First-principles data

We ran DFT-PBEsol on W6Fe7 (space group R-3m) (remark: doubtful) and found that its cell volume (hexagonal axes) is 489.0 Å³ and its number of atoms in the cell is 39. When CuHgI2 (space group P2/m) is calculated with r²SCAN+rVV10, the conventional cell volume (8 atoms) is 259.8 Å³ and the volume per atom is 32.47 Å³. We ran MACE-MPA-0 (machine-learned potential) on the chromium niobium carbide Cr2Nb2C3 (space group C2/m, No. 12) and found that its conventional cell volume is 152.6 Å³ and its number of formula units Z is 2. We ran GFN1-xTB (tight binding) on In2Ga2BN5 (space group R3m, No. 160) and found that its volume of the conventional unit cell (hexagonal axes) is 392.3 Å³, its number of formula units Z is 3 and its volume per atom is 13.08 Å³. We ran DFT (r2SCAN) on Zn2Hg2SSeTe2 (space group Fmm2, No. 42) and found that its unit cell volume is 892.8 Å³ and its number of formula units Z is 4. We ran r²SCAN+rVV10 on the gold indium aluminum sulfide Au2InAlS4 (space group I-42m, No. 121) and found that its unit cell volume is 354.2 Å³ and its number of atoms in the cell is 16. We ran MACE-MPA-0 (machine-learned potential) on PtNi3SiGe3 (space group Pm, No. 6) and found that its cell volume (8 atoms) is 113.2 Å³. When the titanium tin selenide TiSnSe4 (space group P2/m, No. 10) is calculated with PBE+D3(BJ), the unit cell volume is 139.5 Å³ and the number of atoms in the cell is 6. When Na2Co2SnSe5 (space group C2) is calculated with BEEF-vdW, the cell volume V (20 atoms) is 552.4 Å³. When the Zr-Nb-Ir compound ZrNb4Ir5 (space group P4/mmm, No. 123) is calculated with DFT (r2SCAN), the cell volume V (Z = 1) is 161.7 Å³. We ran DFT (r2SCAN) on the Mo-W-Pt compound MoWPt4 (space group Pmmn, No. 59) and found that its cell volume V is 182.2 Å³, its number of formula units Z is 2 and its volume per atom is 15.19 Å³. We ran MACE-MPA-0 (machine-learned potential) on RbCd2BO3Cl2 (space group R32, No. 155) and found that its volume of the unit cell (hexagonal axes) is 709.4 Å³, its number of formula units Z is 3 and its volume per atom is 26.27 Å³. We ran DFT-PBEsol on IrNi (space group R-3m) and found that its volume of the conventional unit cell (hexagonal axes) is 74.59 Å³ and its number of formula units Z is 3. We ran DFT-PBEsol on Hg3S2Se (space group P31m, No. 157) and found that its unit cell volume is 319.9 Å³, its number of formula units Z is 2 and its volume per atom is 26.66 Å³. We ran PET-OMat-S+D3(BJ) (machine-learned potential) on Ga2AlB3N6 (space group P-62m, No. 189) and found that its unit cell volume (12 atoms) is 153.4 Å³ and its volume per atom is 12.78 Å³. We ran DFT (r2SCAN) on the barium gold oxide Ba2AuO4 (space group I4/mmm, No. 139) and found that its unit cell volume (14 atoms) is 229.2 Å³ and its volume per atom is 16.37 Å³.